[HSE06+SOC] trigonal Cu3PO4 (P-3m1), valence-band holes: absolute Seebeck coefficient S(T = 900 K) at doping level N = 1e+18 cm⁻³ = 862 uV/K, absolute Seebeck coefficient S(T = 900 K) at doping level N = 1e+19 cm⁻³ = 664 uV/K, absolute Seebeck coefficient S(T = 900 K) at doping level N = 1e+20 cm⁻³ = 466 uV/K, absolute Seebeck coefficient S(T = 900 K) at doping level N = 1e+21 cm⁻³ = 267 uV/K
[r²SCAN+SOC] trigonal CdZnTe2 (P3m1), n-type carriers: absolute Seebeck coefficient S(T = 900 K) at doping level N = 1e+18 cm⁻³ = -366 uV/K, absolute Seebeck coefficient S(T = 900 K) at doping level N = 1e+19 cm⁻³ = -184 uV/K, absolute Seebeck coefficient S(T = 900 K) at doping level N = 1e+20 cm⁻³ = -78 uV/K
[r²SCAN+SOC] rhombohedral BiMg2AlO6 (R3), n-type carriers: absolute Seebeck coefficient S(T = 900 K) at doping level N = 1e+18 cm⁻³ = -542 uV/K, absolute Seebeck coefficient S(T = 900 K) at doping level N = 1e+19 cm⁻³ = -346 uV/K, absolute Seebeck coefficient S(T = 900 K) at doping level N = 1e+20 cm⁻³ = -165 uV/K, absolute Seebeck coefficient S(T = 900 K) at doping level N = 1e+21 cm⁻³ = -51 uV/K
[r²SCAN+SOC] orthorhombic BaSn (Cmcm), n-type carriers (remark: The undoped crystal's own electrons and holes change the coefficient by 10 μV/K or more up to 10²¹ per cm³ at 300 K, up to 10²¹ at 600 K and up to 10²¹ at 900 K, and the second set's often at heavier doping and lower temperature too. Those values hang on the overlap, and on giving electrons and holes the same relaxation time. r2SCAN can close a real gap. HSE06 gives these bands no gap): absolute Seebeck coefficient S(T = 900 K) at doping level N = 1e+18 cm⁻³ = -16 uV/K, absolute Seebeck coefficient S(T = 900 K) at doping level N = 1e+19 cm⁻³ = -16 uV/K, absolute Seebeck coefficient S(T = 900 K) at doping level N = 1e+20 cm⁻³ = -19 uV/K, absolute Seebeck coefficient S(T = 900 K) at doping level N = 1e+21 cm⁻³ = -47 uV/K